Simulation summary

[r2SCAN+rVV10 with HSE06 band edges] Cc Cu₂SiSe₃ (010)/F-43m InAs (110) stack: valence offset (film less substrate) = -0.0891 eV, conduction offset (film less substrate) = 1.03 eV
[r2SCAN+rVV10 with HSE06 band edges] R-3m RbSmS₂ (10-14)/P2₁/c La₂SiO₅ (010) stack (remark: 4f levels left out): valence offset (film less substrate) = 2.02 eV, conduction offset (film less substrate) = -1.13 eV
[r2SCAN+rVV10 with HSE06 band edges] Fm-3m LiI (100)/P6₃mc CdSe (10-10) stack: valence offset (film less substrate) = -0.521 eV, conduction offset (film less substrate) = 2.99 eV
[r2SCAN+rVV10] F-43m CdSe (110)/I-42d ZnSnAs₂ (110) stack (remark: not checked against measurements): valence offset (film less substrate) = -0.85 eV, conduction offset (film less substrate) = -0.21 eV
[r2SCAN+rVV10 with HSE06 band edges] P-3m1 HfS₂ (0001)/Fm-3m Li₂S (111) stack: valence offset (film less substrate) = -0.59 eV, conduction offset (film less substrate) = -3.07 eV
[r2SCAN+rVV10 with HSE06 band edges] Pnma Sr2Sn(100) on Pbcn Rh2O3(100): valence offset (film less substrate) = 1.29 eV, conduction offset (film less substrate) = -0.741 eV
[r2SCAN+rVV10 with HSE06 band edges] P-31m SrSb₂O₆ (10-11)/R-3m MgAl₂Se₄ (0001) stack: valence offset (film less substrate) = -3.06 eV, conduction offset (film less substrate) = -0.17 eV
[r2SCAN+rVV10 with HSE06 band edges] P6₃mc AlN (10-10)/R-3m RbLuS₂ (10-11) stack: valence offset (film less substrate) = -0.333 eV, conduction offset (film less substrate) = 2.08 eV
[r2SCAN+rVV10 with HSE06 band edges] Fm-3m BaO (100)/Fm-3m KI (110) stack, lattice match 2: valence offset (film less substrate) = 1.27 eV, conduction offset (film less substrate) = -0.210 eV
[r2SCAN+rVV10 with HSE06 band edges] Fm-3m BaSe(100) on I4/mmm Rb2CaH4(001): valence offset (film less substrate) = 1.10 eV, conduction offset (film less substrate) = -0.65 eV
[r2SCAN+rVV10 with HSE06 band edges] Pa-3 ZnSe₂ (100)/P4₂/mnm FeF₂ (001) stack: valence offset (film less substrate) = 0.81 eV, conduction offset (film less substrate) = -1.25 eV
[r2SCAN+rVV10 with HSE06 band edges] Pnma Ca₂SiO₄ (100)/P2₁/c La₂SiO₅ (100) stack: valence offset (film less substrate) = -0.251 eV, conduction offset (film less substrate) = -0.563 eV